{"formula": "triberyllium diphosphide", "sg": "P42/nmc, No. 137", "case": "600 K", "xc": "DFT (r2SCAN)", "cubic forces at classical thermal displacements percent of harmonic": 29, "four phonon percent of heat carrying phonons scattering": 14, "tunnelling percent of conductivity": 15}
{"formula": "Mg2ZnSe2S", "sg": "Cmc21, No. 36", "xc": "DFT (r2SCAN)", "density [g/cm³]": 3.54, "energy above competing phases [meV/atom]": 29, "cohesive energy [eV/atom]": 3.45}
{"formula": "YAg2BiS4", "sg": "P2/m, No. 10", "xc": "DFT (r2SCAN)", "elastic constant (C11) [GPa]": 74.4, "elastic constant (C12) [GPa]": 51.6, "elastic constant (C13) [GPa]": 54.8, "elastic constant (C22) [GPa]": 123, "elastic constant (C23) [GPa]": 54.1, "elastic constant (C33) [GPa]": 113}
{"formula": "syngenite (K2Ca(SO4)2·H2O)", "xc": "DFT (r2SCAN)", "remark": "without LO-TO splitting", "top optical phonon [cm⁻¹]": 3466}
{"formula": "Ca2Rh3IrSb4", "sg": "P-4m2", "xc": "DFT (r2SCAN)", "net spin moment (with spin-orbit coupling) [μB per formula unit]": 0.19}
{"formula": "La2Ir3AgGa4", "sg": "P-4m2", "case": "193Ir Mössbauer spectrum", "xc": "DFT (r2SCAN)", "mean isomer shift against Ir metal [mm/s]": 0.76}
{"formula": "CdZnGe2As4", "sg": "I-4", "case": "electrons", "xc": "r2SCAN with spin–orbit coupling", "remark": "The undoped crystal's own electrons and holes change the coefficient by 10 μV/K or more up to 10¹⁸ per cm³ at 600 K and up to 10¹⁸ at 900 K, and the second set's often at heavier doping and lower temperature too. Those values hang on the gap, and on giving electrons and holes the same relaxation time. r2SCAN usually makes a gap too narrow. HSE06 gives these bands a gap of 0.69 eV", "Seebeck coefficient at 900 K (doping 1e+18 per cm³) [μV/K]": -139, "Seebeck coefficient at 900 K (doping 1e+19 per cm³) [μV/K]": -131}
{"formula": "TlCu4F7", "sg": "Immm, No. 71", "xc": "r2SCAN+U", "net moment [μB per atom]": 0.2}
{"formula": "PrAgSb2", "sg": "P4/nmm, No. 129", "xc": "DFT (r2SCAN)", "phonon energy below which half of the resistivity at 77 K lies [meV]": 11}
{"formula": "SrNi5As3", "sg": "Cmcm, No. 63", "case": "neutral missing strontium atom (VSr), μ_Sr at the Sr-rich limit", "xc": "DFT (r2SCAN)", "defect formation energy [eV]": 3.2}
{"formula": "La5IrGa2", "sg": "Pbam", "xc": "DFT (r2SCAN)", "electrons per atom (filled shells, Ga 4s)": 1.2, "band centre from the Fermi level (filled shells, Ga 4s) [eV]": -5.64, "electrons per atom (filled shells, Ga 4p)": 2.2, "band centre from the Fermi level (filled shells, Ga 4p) [eV]": -1.03}
{"formula": "Hf3ZrN4", "sg": "P-6m2, No. 187", "xc": "DFT (r2SCAN)", "lattice constant a [Å]": 3.146, "lattice constant c [Å]": 10.87}
{"formula": "Ho3Co2Ge3(100)", "sg": "Cmcm, No. 63", "case": "Ho3Co2Ge3 termination above Ho3Co2Ge3", "xc": "DFT (r2SCAN)", "surface energy [J/m²]": 1.7}
{"formula": "NiGe(101)/Ge(111) contact with Sb dopant atoms on interfacial Ge sites", "case": "impurity sheet density 0.9×10¹⁴ cm⁻²", "xc": "DFT (r2SCAN)", "remark": "an idealized interface; this method failed its lab check", "shift of the electron barrier (doped less clean) [eV]": 0.03}
{"formula": "VAu4", "sg": "I4/m, No. 87", "xc": "DFT (r2SCAN)", "mean Bader charge (V) [e]": 1.28, "mean Bader charge (Au) [e]": -0.32}
{"formula": "Pt3Cu2Zn", "sg": "P-3m1", "xc": "DFT (r2SCAN)", "resistivity times mean free path along worst axis [×10⁻¹⁶ Ω m²]": 13.9}
{"formula": "double perovskite strontium aluminum tantalate", "xc": "HSE06+BSE", "binding energy of the lowest direct exciton [eV]": 0.750, "refractive index at 589 nm with excitons": 2.140}
{"formula": "Ag15In4Sn", "sg": "P4/mmm, No. 123", "xc": "DFT (r2SCAN)", "permittivity at 633 nm (ε1)": -21, "permittivity at 633 nm (ε2)": 6.7}
{"formula": "FrNi(SeO4)2", "sg": "P-1, No. 2", "xc": "r2SCAN+U", "energy above hull [meV/atom]": 58, "density [g/cm³]": 4.79, "formation energy with spin-orbit coupling [eV/atom]": -1.019}
{"formula": "Cs2AgScCl6", "sg": "Fm-3m", "xc": "r2SCAN+rVV10", "electrons per atom (filled shells, Cs 5p)": 6.0, "band centre from the valence band top (filled shells, Cs 5p) [eV]": -6.63, "electrons per atom (filled shells, Ag 4d)": 9.9, "band centre from the valence band top (filled shells, Ag 4d) [eV]": -1.50, "electrons per atom (filled shells, Sc 3d)": 1.5, "electrons per atom (filled shells, Cl 3p)": 5.6}
{"formula": "cobalt(IV) oxide", "sg": "C2/m, No. 12", "case": "600 K", "xc": "r2SCAN+U+rVV10", "lattice thermal conductivity within one 100 nm grain (a) [W/(m K)]": 64, "lattice thermal conductivity within one 100 nm grain (b) [W/(m K)]": 54, "lattice thermal conductivity within one 100 nm grain (c) [W/(m K)]": 23}
{"formula": "IrPdCuGa", "sg": "F-43m, No. 216", "case": "at 10 GPa", "xc": "DFT (PBEsol)", "lowest optical phonon at the zone centre (negative if imaginary) [cm⁻¹]": 164.8}
{"formula": "K2CuVSe2S2", "sg": "Fdd2", "case": "temperature: 300", "xc": "DFT (r2SCAN)", "share of the heat-carrying phonons' scattering that is by four-phonon collisions at 300 K by the Boltzmann equation in r2SCAN [%]": 20.0, "free path beyond which half of the heat is carried at 300 K by the Boltzmann equation in r2SCAN [nm]": 6.0}
{"formula": "tetragonal barium dioxide", "sg": "I4/mmm, No. 139", "case": "uniaxial [110] strain of -0.75%", "xc": "DFT (PBEsol)", "lowest optical phonon at the zone centre (negative if imaginary) [cm⁻¹]": 158.6}